DFT results

Ag6LaSi2 (P4/mmm) by LDA → density of states within about 0.2 eV of the Fermi level 0.394 states/eV per atom
In3GaN2Sb2 (Pm), +1.2% [001] uniaxial strain by WC (remark: doubtful: the average over energy may be far from the value at the Fermi level itself, and can even change the other way) → density of states within about 0.2 eV of the Fermi level 0.310 states/eV per atom
GaNi6Ta (P4/mmm) by HSE → density of states within about 0.2 eV of the Fermi level 0.130 states/eV per atom
SnInAu (F-43m) by PBEsol+D3 → density of states within about 0.2 eV of the Fermi level 0.355 states/eV per atom, mean Fermi velocity 10.90 10⁵ m/s
Ni2Sr2As2N (C2/m), (010) facet, 5.9 Å thick film by r²SCAN → density of states within about 0.2 eV of the Fermi level 0.645 states/eV per atom
Sc4SbS4 (I4/m), on the lattice of Sc4AsS4 by r²SCAN → density of states within about 0.2 eV of the Fermi level 0.262 states/eV per atom
Sn4Ir2Mn (R-3m), in the MnIr2Al4 lattice by HSE12s → density of states within about 0.2 eV of the Fermi level 0.169 states/eV per atom
MoN (P6_3/mmc), +1.5% [0001] uniaxial strain by HSE → density of states within about 0.2 eV of the Fermi level 0.277 states/eV per atom, energy relative to the unstrained cell 4.808 meV/atom, uniaxial stress, positive in tension 10.43 GPa
A15 RhNb3 by OFR2 → density of states within about 0.2 eV of the Fermi level 0.730 states/eV per atom
Sn4CdS2Te3 (I4/mmm) by HSEsol → density of states within about 0.2 eV of the Fermi level 0.185 states/eV per atom
MoTaCN (Pmn2_1), in the TaNbCN lattice by revTPSS → density of states within about 0.2 eV of the Fermi level 0.445 states/eV per atom
Nb2WAu2 (I4/mmm) by GGA-PBEsol → density of states within about 0.2 eV of the Fermi level 0.551 states/eV per atom, shear modulus (Hill average) 79.43 GPa, Young's modulus (Hill average) 212.9 GPa, elastic constant C11 306.6 GPa, elastic constant C12 199.0 GPa, elastic constant C13 168.9 GPa
W7Ti (P4/mmm) by LAK → density of states within about 0.2 eV of the Fermi level 0.351 states/eV per atom
CoNi3Pd2 (P2/m) by GGA-PBEsol → density of states within about 0.2 eV of the Fermi level 1.350 states/eV per atom, spin polarisation near the Fermi level -75.00 %, shear modulus (Hill average) 81.50 GPa, Young's modulus (Hill average) 217.3 GPa, largest spin moment on one atom 1.909 μB, Poisson's ratio (Hill average) 0.333
Cu4AuZr (F-43m), (111)-plane biaxial strain: +1.6% by GGA-PBEsol → density of states within about 0.2 eV of the Fermi level 0.561 states/eV per atom, energy relative to the unstrained cell 6.480 meV/atom, mean in-plane stress, positive in tension 4.538 GPa
Nb2Cu, (101) film, about 8 Å thick, with Ni for the outermost Cu by GGA-PBEsol → density of states within about 0.2 eV of the Fermi level 1.120 states/eV per atom
SnCu2Sr (R-3m), (11-20) facet, 8.9 Å thick film by GGA-PBEsol → density of states within about 0.2 eV of the Fermi level 0.369 states/eV per atom
AlTi (P4/mmm), in the MnAl lattice by GGA-PBEsol → density of states within about 0.2 eV of the Fermi level 0.861 states/eV per atom, mean Fermi velocity 3.303 10⁵ m/s
SnGe (Amm2), -0.5% [100] uniaxial strain by PBEsol+SOC → density of states within about 0.2 eV of the Fermi level 0.394 states/eV per atom
Al2CuCo (I4/mmm), -1% [110] uniaxial strain by GGA-PBEsol → density of states within about 0.2 eV of the Fermi level 0.477 states/eV per atom, energy relative to the unstrained cell 0.541 meV/atom, uniaxial stress, positive in tension -1.304 GPa
Sn3In2Cu3 (R-3m), in the Ag3In2Sn3 lattice by r²SCAN (remark: doubtful) → density of states within about 0.2 eV of the Fermi level 0.348 states/eV per atom
Ni2Zr3HfGe2Si2 (Cm), (010)-plane biaxial strain: -4.5% by BEEF-vdW (remark: doubtful: the average over energy may be far from the value at the Fermi level itself, and can even change the other way) → density of states within about 0.2 eV of the Fermi level 0.465 states/eV per atom
HfZr3CN3 (Amm2) by r2SCAN+SOC → density of states within about 0.2 eV of the Fermi level 0.268 states/eV per atom
AlMo2C (R3m), (11-20) facet, 6.0 Å thick film by HISS → density of states within about 0.2 eV of the Fermi level 0.527 states/eV per atom
Ga3BN2P2 (P3m1), at a pressure of 9 GPa by r²SCAN → density of states within about 0.2 eV of the Fermi level 0.080 states/eV per atom
Cd2Rh3Ba (P6/mmm) by GGA-PBEsol → density of states within about 0.2 eV of the Fermi level 1.226 states/eV per atom, shear modulus (Hill average) 47.19 GPa, Young's modulus (Hill average) 123.9 GPa, elastic constant C11 154.0 GPa, elastic constant C12 80.29 GPa, elastic constant C13 75.87 GPa
Al5Ni2, (001)-oriented slab, ~10 Å thick, outermost Al replaced by In by LDA (remark: doubtful) → density of states within about 0.2 eV of the Fermi level 0.389 states/eV per atom
Mo2ZrSe4Te2 (Cm) by HSE → density of states within about 0.2 eV of the Fermi level 0.355 states/eV per atom
Sn2Sc6O, (0001)-oriented slab, ~10 Å thick, indexed on the ordered crystal's axes, outermost Sc replaced by Ga by optB88-vdW → density of states within about 0.2 eV of the Fermi level 0.678 states/eV per atom
NiRu3 (Pmm2), (001)-plane biaxial strain: +1.5% by GGA-PBEsol → density of states within about 0.2 eV of the Fermi level 1.013 states/eV per atom, mean Fermi velocity 3.595 10⁵ m/s, energy relative to the unstrained cell 9.763 meV/atom, mean in-plane stress, positive in tension 8.509 GPa
PdLaSb2 (P4/nmm), (100) facet, 8.9 Å thick film by HSE → density of states within about 0.2 eV of the Fermi level 0.567 states/eV per atom
Ti3SSe5 (P3m1) by rVV10 → density of states within about 0.2 eV of the Fermi level 0.324 states/eV per atom, shear modulus (Hill average) 23.09 GPa, Young's modulus (Hill average) 57.79 GPa, elastic constant C11 108.5 GPa, elastic constant C12 26.91 GPa, elastic constant C13 17.36 GPa